DFT results

Within DFT-PBEsol, AgCuSr (space group P-6m2) (remark: doubtful) is found to have a mean Fermi velocity of 6.708 10⁵ m/s. Within GAM, LaNi2Ti (space group Amm2) is found to have a mean Fermi velocity of 1.750 10⁵ m/s. Within OFR2, L10 MnPd (space group P4/mmm) (remark: not the ground state; doubtful) is found to have a mean Fermi velocity of 6.485 10⁵ m/s. FeHf2Mg (space group P4/mmm) was studied in DFT (LDA) (remark: doubtful), where its mean Fermi velocity equals 2.709 10⁵ m/s. Within LAK, ordered Si0.5Sn0.25Ge0.25 (space group C2/m) is found to have a mean Fermi velocity of 9.123 10⁵ m/s. MgPd2Zr (space group Fm-3m) was studied in LDA+SOC (remark: doubtful), where its mean Fermi velocity equals 5.424 10⁵ m/s. Cu2W (space group P6/mmm) (using the TiCu2 cell parameters) was studied in DFT-HSE06 (remark: doubtful), where its mean Fermi velocity equals 3.629 10⁵ m/s. Within LAK, InPd (space group Pm-3m) (under biaxial strain of +3% in the (111) plane) (remark: doubtful) is found to have a mean Fermi velocity of 10.18 10⁵ m/s and an energy relative to the unstrained cell of 15.25 meV/atom.